* potassium tetrachloroplumbate(II) in C2/m, (001)-plane biaxial strain: -1.6%: HSE06 longest distance from Cl to its first shell of neighbours 3.317 Å, strain normal to the (001) plane 1.260 %